Computed values

[DFT (r2SCAN)] HfTa2NbC4 (R3m, No. 160): unit cell volume (hexagonal axes) = 275.0 Å³, number of formula units Z = 3, volume per atom = 11.46 Å³
[rigid-ion Morse (force field)] SrAl2TiO6 (R32, No. 155): unit cell volume (hexagonal axes, 30 atoms) = 317.1 Å³
[DFT (r2SCAN)] RbYIn2Br6 (R3, No. 146): unit cell volume (hexagonal axes, 30 atoms) = 1184 Å³, volume per atom = 39.48 Å³
[PET-OMat-S (machine-learned potential)] HfCoNiGa (Imm2, No. 44): unit cell volume (Z = 2) = 110.9 Å³
[DFT (r2SCAN)] TiW3Fe4 (Im-3m, No. 229): unit cell volume = 217.1 Å³, number of atoms in the cell = 16
[PBE+D3(BJ)] AuCuO4F2 (C2, No. 5): unit cell volume = 213.0 Å³, number of atoms in the cell = 16
[DFT (r2SCAN)] SrMg2Cu2 (Fmmm, No. 69): unit cell volume (20 atoms) = 441.4 Å³
[DFT (r2SCAN)] RbVN2 (I-42d, No. 122): unit cell volume = 273.8 Å³, number of formula units Z = 4, volume per atom = 17.11 Å³